Computed values

Within r²SCAN, the Ca-Au-Cd compound Ca4AuCd3 in P4/mmm, no. 123 is found to have a net moment of 0.00 μB/atom.
Within r²SCAN, MnRu4Ga3 in R-3m (remark: not the ground state) is found to have a net moment of 0.28 μB/atom.
Within r2SCAN+U, Rb2MnV2O7 in P42/mnm is found to have a net moment of 0.00 μB/atom.
Within vdW-DF-C09, Ca2Co3Ag in R-3m is found to have a net moment of 0.57 μB/atom.
Within r²SCAN, Li2O4Po in P4_122, no. 91 is found to have a net moment of 0.00 μB/atom.
La4CeTh3N8 (lanthanum cerium thorium nitride) in R-3m, no. 166 was studied in r²SCAN, where its net moment equals 0.00 μB/atom.
Within r2SCAN+U, Sr2GdUO6 (strontium gadolinium uranium oxide) in Fm-3m, no. 225 is found to have a net moment of 0.80 μB/atom.
Within r²SCAN, the Ca-Ti-Ag compound CaTi5Ag in R3m, no. 160 (remark: the magnetic order is undecided) is found to have a net moment of 0.44 μB/atom.
the Eu-Pd-In compound Eu2Pd2In in C2/c, no. 15 was studied in r²SCAN, where its net moment equals 2.83 μB/atom.
Within r2SCAN+rVV10, CsCeHgTe3 (cesium cerium mercury telluride) in Cmcm, no. 63 is found to have a net moment of 0.00 μB/atom.
AlGeSe in R-3m was studied in r2SCAN+rVV10, where its net moment equals 0.00 μB/atom.
Within r²SCAN, Ba3CaRe2O9 in P-3m1 is found to have a net moment of 0.00 μB/atom.
Within r²SCAN, Ca4GaAl in F-43m is found to have a net moment of 0.16 μB/atom.
the Cr-Ag-Ni compound CrAgNi2 in F222, no. 22 was studied in GGA-PBEsol, where its net moment equals 0.00 μB/atom.
Ba2Mn3O2Sb2 in I4/mmm, no. 139 was studied in WC, where its net moment equals 0.97 μB/atom.
Ra2UF8 (radium uranium fluoride) in C2/m, no. 12 was studied in r2SCAN+U, where its net moment equals 0.18 μB/atom.